[r2SCAN] La5Si3 [P6_3/mcm], (10-10) face: surface energy σ = 0.90 J m-2